{"formula": "KNO3 phase IV", "xc": "DFT (r2SCAN)", "ω_max [cm⁻¹]": 1476, "ωLO,max at Γ [cm⁻¹]": 1476, "average phonon wavenumber [cm⁻¹]": 479, "Debye temp. (from avg. phonon frequency) [K]": 919, "maximum phonon gap [cm⁻¹]": 518, "energy of zero-point lattice vibrations [meV atom⁻¹]": 89.1}
{"formula": "Cd5Se3Te2", "sg": "Imm2", "xc": "PET-OMAD-S (machine-learned potential)", "lowest zone-centre optic mode frequency (negative when imaginary) [cm⁻¹]": 28.06}
{"formula": "Ir2Zn3Zr3", "sg": "P-62m", "case": "193Ir Mössbauer parameters", "xc": "DFT (r2SCAN)", "chemical isomer shift of Ir relative to iridium metal [mm/s]": 2.34}
{"formula": "ordered In0.75Al0.25Sb", "sg": "P-43m", "case": "Al_In center, growth conditions giving the lowest defect formation energy", "xc": "r2SCAN+rVV10 with HSE06 band edges", "charge-state 0 formation energy (EF at the VB maximum) [eV]": 0.06}
{"formula": "β1-Ni3Si", "xc": "r2SCAN+rVV10", "G_iso [GPa]": 121, "tensile modulus (isotropic) [GPa]": 312, "isotropic Poisson's ratio": 0.290, "elastic modulus C11 [GPa]": 358, "elastic modulus C12 [GPa]": 192, "elastic modulus C13 [GPa]": 192, "measured": "Young's modulus = 139.3 GPa"}
{"formula": "Be3GeN4OSi", "sg": "Imm2", "xc": "hybrid DFT (HSE06)", "calculated direct band gap [eV]": 5.16, "calculated Eg^SOC [eV]": 5.00, "mass density [g/cm^3]": 3.99, "energy relative to competing phases [meV atom⁻¹]": 37}
{"formula": "La3Au3Bi4", "sg": "I-43d", "case": "La 3d core level, reference: fcc lanthanum, in space group 225", "xc": "DFT (r2SCAN)", "initial-state contribution to the binding energy shift [eV]": -0.07}
{"formula": "InIrLa2Zn", "sg": "P21/m", "xc": "DFT (r2SCAN)", "magnitude of the In quadrupole coupling constant [MHz]": 107, "highest-frequency In NQR line [MHz]": 17.9}
{"formula": "HfFeIrIn", "sg": "F-43m", "xc": "DFT (r2SCAN)", "mass density [g/cm^3]": 13.6}
{"formula": "CoSi4", "sg": "P-3m1", "xc": "DFT (r2SCAN)", "mass density [g/cm^3]": 3.80, "energy relative to competing phases [meV atom⁻¹]": 99, "cohesive energy (E_coh) [eV per atom]": 4.82, "DOS at the Fermi level [per eV per atom]": 0.30}
{"formula": "K2ZrO3", "sg": "Pnma", "case": "holes", "xc": "r2SCAN+SOC", "thermoelectric power (TEP) at room temperature with doping of 1e+18 per cubic centimetre [μV K⁻¹]": 671, "thermoelectric power (TEP) at room temperature with doping of 1e+19 per cubic centimetre [μV K⁻¹]": 473, "thermoelectric power (TEP) at room temperature with doping of 1e+20 per cubic centimetre [μV K⁻¹]": 277, "thermoelectric power (TEP) at room temperature with doping of 1e+21 per cubic centimetre [μV K⁻¹]": 101}
{"formula": "NiIr3Sb8", "sg": "P2/m", "xc": "DFT (r2SCAN)", "per-atom electron population of the occupied Ni(3d) states": 8.9, "occupied Ni 3d band center relative to the Fermi level [eV]": -2.34, "per-atom electron population of the occupied Ir(5d) states": 8.2, "occupied Ir 5d band center relative to the Fermi level [eV]": -2.82, "per-atom electron population of the occupied Sb(5s) states": 1.7, "occupied Sb 5s band center relative to the Fermi level [eV]": -9.41}